Sr<sub>2</sub>Mg<sub>16</sub>In (R3m) by r²SCAN → cell volume (hexagonal axes, Z = 3) 1457 Å³
LiScS<sub>2</sub> (R-3m) by PBE+D3(BJ)-ATM → cell volume (hexagonal axes, Z = 3) 205.4 Å³, volume per atom 17.12 Å³
Zr<sub>6</sub>NiSn<sub>2</sub> (P-62m) by PBEsol → cell volume (9 atoms) 187.6 Å³
NH<sub>4</sub>InBr<sub>2</sub> (F-43m) by r²SCAN+rVV10 → cell volume (32 atoms) 500.5 Å³, volume per atom 15.64 Å³
Mg<sub>4</sub>NbRh<sub>5</sub> (P4/mmm) by PET-OMAD-S (machine-learned potential) → cell volume 149.3 Å³, number of formula units Z 1
Cd4ZnSTe4 (R3m) by PET-OMAD-S (machine-learned potential) → cell volume (hexagonal axes) 928.5 Å³, number of atoms in the cell 30, volume per atom 30.95 Å³
SrCa4O5 (R-3m) by HSE06 → cell volume (hexagonal axes) 433.2 Å³, number of formula units Z 3
Sc3N (R-3c) by r²SCAN → cell volume (hexagonal axes, Z = 6) 434.7 Å³, volume per atom 18.11 Å³
Hf<sub>2</sub>ZrVO<sub>8</sub> (Cmmm) by PET-OMat-S (machine-learned potential) → cell volume (Z = 2) 292.8 Å³, volume per atom 12.20 Å³
L10 iron platinum by vdW-DF-cx → cell volume 26.94 Å³, number of atoms in the cell 2
TaV<sub>2</sub> (Cmcm) by SG4 → cell volume 176.1 Å³, number of formula units Z 4
TaVRu<sub>2</sub> (Fm-3m) by r²SCAN → cell volume (16 atoms) 237.0 Å³
Ta3Te2 (I4/mmm) by r²SCAN+rVV10 → cell volume (10 atoms) 223.4 Å³
AlScGe<sub>2</sub>O<sub>7</sub> (C2) by PBEsol → cell volume (22 atoms) 249.3 Å³, volume per atom 11.33 Å³
Cd3ZnSe4 (R3m) by PBEsol → cell volume (hexagonal axes) 639.3 Å³, number of formula units Z 3
Al2Se3 (I41md) by PBEsol → cell volume (Z = 4) 543.6 Å³
CdMgZn<sub>2</sub>Se<sub>4</sub> (P3m1) by revPBE → cell volume 218.0 Å³, number of formula units Z 1
Mg2Au3Hg4 (C2/m) by PBEsol → cell volume 345.3 Å³, number of formula units Z 2, volume per atom 19.18 Å³
Pd<sub>3</sub>Bi<sub>2</sub>S<sub>2</sub> (R-3m) by r²SCAN → cell volume (hexagonal axes, Z = 3) 438.9 Å³
Pd<sub>2</sub>Co<sub>2</sub>Ni<sub>2</sub>Ge<sub>3</sub> (Amm2) by SOGGA → cell volume (Z = 2) 225.6 Å³, volume per atom 12.54 Å³
ReO2Br2 (I4/mmm) by r²SCAN+rVV10 → cell volume (10 atoms) 209.9 Å³
mercury sulfide (HgS) (Pnma) by r²SCAN → cell volume (Z = 4) 207.0 Å³, volume per atom 25.88 Å³
Mg<sub>3</sub>Ta<sub>6</sub>O<sub>11</sub> (P-3m1) by PBE → cell volume (20 atoms) 241.6 Å³
BaAgGe (P4/nmm) by PET-OMat-S (machine-learned potential) → cell volume 171.6 Å³, number of formula units Z 2, volume per atom 28.61 Å³
Al2SeSH2 (P1) by rVV10 → cell volume 241.2 Å³, number of formula units Z 2
γ-copper(I) bromide by rev-vdW-DF2 → cell volume 184.2 Å³, number of atoms in the cell 8, volume per atom 23.02 Å³
Ta2TiN3 (Amm2) by PBEsol → cell volume (Z = 2) 123.4 Å³
MgZr<sub>2</sub>N<sub>3</sub> (Pnma) by PBEsol → cell volume (24 atoms) 273.1 Å³, volume per atom 11.38 Å³
SrRu<sub>2</sub>SiP (I4mm) by r²SCAN → cell volume 180.1 Å³, number of atoms in the cell 10
Cu<sub>2</sub>Cl<sub>3</sub> (R-3c) by LDA → cell volume (hexagonal axes) 508.5 Å³, number of atoms in the cell 30
Sr<sub>2</sub>ZnGa<sub>2</sub> (C2/m) by r²SCAN → cell volume (20 atoms) 525.4 Å³
silicon monosulfide (SiS) (Cmcm) by B3LYP → cell volume (8 atoms) 305.6 Å³